Q: What does PET-MAD-S 1.6 (machine-learned potential) give for rock-salt HfC (Fm-3m)?
A: The volume of the unit cell is 100.0 Å³ and the number of atoms in the cell is 8.

Q: What does DFT (r2SCAN) give for Fe3IrO6 (Pc, #7)?
A: The unit-cell volume (20 atoms) is 205.0 Å³.

Task: estimate the DFT (PBE) result for Rh3AsTe3 (Cm, #8).
Answer: conventional cell volume 296.2 Å³ and number of atoms in the cell 14

Task: estimate the AM05 result for KLaTi2O6 (I-42m, #121).
Answer: conventional cell volume (Z = 2) 235.0 Å³ and volume per atom 11.75 Å³

Task: estimate the PET-MAD-S 1.6 (machine-learned potential) result for CaAuZn2 (R3m, #160).
Answer: cell volume V (hexagonal axes) 251.2 Å³, number of atoms in the cell 12 and volume per atom 20.93 Å³

Q: What does DFT (LDA) give for PbBr2 (P3m1, #156)?
A: The volume of the conventional unit cell is 283.8 Å³ and the number of formula units Z is 3.

Q: What does DFT (r2SCAN) give for Zr4CoNi3Ge4 (P-43m, #215)?
A: The cell volume V is 201.8 Å³, the number of atoms in the cell is 12 and the volume per atom is 16.82 Å³.

Task: estimate the DFT (r2SCAN) result for BaSr5As3 (P1, #1).
Answer: unit cell volume (45 atoms) 1628 Å³